Simulation summary

LaYRu (space group P-62m)
functional: r²SCAN
plasma energy: 2.43 eV
v_F,rms: 2.75 ×10⁵ m/s
ρ_0 × λ: 26.6 ×10⁻¹⁶ Ω m²
plasma frequency along the direction where it is lowest: 2.42 eV
maximum plasma frequency: 2.45 eV
ρ × λ (best axis): 25.1 ×10⁻¹⁶ Ω m²

rhombohedral platinum(IV) sulfide (space group R-3m, rhombohedral)
functional: r2SCAN+rVV10
electron effective mass in the ab plane: 0.36 m0
m_e*[001]: 0.70 m0

orthorhombic Ga3In2P2As3 (space group Imm2, orthorhombic), ε_biax = -1% in the (001) plane
functional: r²SCAN
lowest zone-center optical phonon frequency (negative if imaginary): 50.80 cm-1

cubic Cu3Ni (space group Pm-3m, cubic), interstitial Fe atom
functional: r²SCAN
ΔV on adding one Fe atom: 23.3 Å3
difference in total cell magnetic moment (with minus without one interstitial Fe atom): 4.27 μB

tetragonal Pb9SnSi2 (space group P-4m2, tetragonal)
functional: r²SCAN
ΔE_f: 0.3 eV/atom

monoclinic SrSb2O4 (space group C2/m, monoclinic), holes
functional: HSE06 with spin–orbit coupling
max. power factor/τ (T = 300 K): 7.3 ×10¹⁰ W/(m K² s)
max. power factor/τ (T = 600 K): 19 ×10¹⁰ W/(m K² s)
max. power factor/τ (T = 900 K): 32 ×10¹⁰ W/(m K² s)

orthorhombic sodium metasilicate (space group Cmc21, orthorhombic), at T = 600 K
functional: r²SCAN
cubic-to-harmonic force ratio in percent at classical thermal displacements: 22
Γ_4ph as a percentage of Γ_total for heat-carrying phonons: 20
coherence contribution to lattice thermal conductivity in percent: 21

tetragonal AlMg3Ca4 (space group P4/mmm, tetragonal)
functional: r²SCAN
ΔE_f: -0.1 eV/atom

Zr2Ni2Au (space group P4/mbm)
functional: SCAN+rVV10
N(E) within ~0.4 eV of E_F: 0.619 states/eV per atom

Ga3BP4 (space group R3m), -1% uniaxial strain along [0001]
functional: r²SCAN
calculated lowest direct band-gap energy E_dir: 0.982 eV

orthorhombic AlHBr (space group Immm, orthorhombic), lattice parameters set to TlHBr values
functional: HSE06
calculated bandgap energy: 2.4 eV

monoclinic Bi8K2Se13 (space group C2/m, monoclinic)
functional: r2SCAN+rVV10
rms displacement of Se along the a axis at 298 K: 0.116 angstrom
r.m.s. amplitude of vibration of selenium parallel to the b axis at 298 K: 0.104 angstrom
Se c-axis RMS displacement at 298 K: 0.113 angstrom

orthorhombic GaAgLa2Te5 (space group Cmc21, orthorhombic)
functional: r2SCAN+rVV10
n(Ag 4d) per atom summed over filled states: 9.9
normalized first moment of the occupied Ag 4d projected density of states about the VBM: -3.63 eV
n(La 5d) per atom summed over filled states: 1.9
n(La 4f) per atom summed over filled states: 0.2
normalized first moment of the occupied La 4f projected density of states about the VBM: -1.36 eV
n(Ga 4s) per atom summed over filled states: 1.2

monoclinic Sc6C2NS3(10-1) surface (space group C2/m, monoclinic), outermost layer 3 Sc, subsurface C2NS3
functional: r²SCAN
work function Φ: 3.1 eV

DyWB4 (space group Pbam)
functional: r²SCAN
elastic stiffness constant C11: 512 GPa
elastic stiffness constant C12: 88.9 GPa
elastic stiffness constant C13: 105 GPa
elastic stiffness constant C22: 508 GPa
elastic stiffness constant C23: 115 GPa
elastic stiffness constant C33: 450 GPa

As50Te30Sb10Sn10 glass
functional: r2SCAN+rVV10
remark: a learned potential made the glass
harmonic specific heat at 500 K: 0.247 J/(g K)
harmonic specific heat at 600 K: 0.248 J/(g K)